First-principles data

Na2CdPdCl6 (P1) by r2SCAN+rVV10 -> volume of the unit cell (10 atoms) 240.1 Å³
CdK2O4Si (I-4, #82) by PBEsol -> volume of the unit cell (Z = 2) 251.4 Å³
In3Ga2P2As3 (R3m) by PBEsol -> volume of the unit cell (hexagonal axes) 745.9 Å³, number of formula units Z 3, volume per atom 24.86 Å³
Cs6HfO8Rb2Sn (Pc, #7) by r²SCAN -> volume of the unit cell (Z = 2) 914.0 Å³
Pb4Se5Sn (R-3m, #166) by PET-OMAD-S (machine-learned potential) -> volume of the unit cell (hexagonal axes) 840.6 Å³, number of atoms in the cell 30
ZrCoIr2 (P4/mmm) by r²SCAN -> volume of the unit cell 59.72 Å³, number of atoms in the cell 4, volume per atom 14.93 Å³
N (P42/mnm, #136) by LDA -> volume of the unit cell (4 atoms) 65.74 Å³, volume per atom 16.44 Å³
CdF6Pd (R-3, #148) by LDA -> volume of the unit cell (hexagonal axes) 301.0 Å³, number of formula units Z 3, volume per atom 12.54 Å³
NNaSn (P63mc, #186) by r²SCAN -> volume of the unit cell (6 atoms) 104.6 Å³
CHfNTa (R3m, #160) by CHGNet 0.3.0 (machine-learned potential) -> volume of the unit cell (hexagonal axes) 138.4 Å³, number of atoms in the cell 12
InGaTe2 (P-6m2) by PBE+D3(BJ) -> volume of the unit cell 258.6 Å³, number of atoms in the cell 8
CrMoV2 (Fm-3m, #225) by PBEsol -> volume of the unit cell (16 atoms) 207.9 Å³